compound & space group & method & remark & magnetic moment [μB/formula unit] \\
\hline
Tl2BaGeTe4 & I-42m & r²SCAN+rVV10 & - & 0.00 \\
zirconium nitride (Zr₅N₆) & C2/m, monoclinic & LDA & - & 0.00 \\
NbMo3Co4Si4 & P1 & r2SCAN & the magnetic order is undecided & 0.00 \\
L21 Co₂MnGe & - & revPBE+D3 & - & 5.0 \\
ytterbium aluminum silicide (YbAlSi) & Cmcm, orthorhombic & r2SCAN & - & 0.00 \\
GeSi₂As₃ & C2/m, monoclinic & rev-vdW-DF2 & - & 0.00 \\
NaB₃O₅ & Cc, monoclinic & r2SCAN & - & 0.00 \\
CuCl & Pa-3 & r²SCAN+rVV10 & - & 0.00 \\
platinum silicide (Pt₃Si) & Pm-3m, cubic & r2SCAN & - & 0.00 \\
L10 FePt & - & PBE & - & 3.27 \\
Pt-Al compound PtAl & P6₃/mmc, hexagonal & r2SCAN & - & 0.00 \\
potassium thallium uranium iodide (KTl₂UI₆) & R3, rhombohedral & r²SCAN+U & - & 3.0 \\
KLaCrOsO6 & F-43m & r2SCAN & - & 0.00 \\
Ca2PtGeP4 & P2/c & r2SCAN & - & 0.00 \\
Fe2Co3Pt3Ni4 & P-1 & PBEsol & another spin order may be lower & 14.05 \\
iron silicide (Fe₅Si₃) & I4/mcm, tetragonal & PBEsol & - & 0.00 \\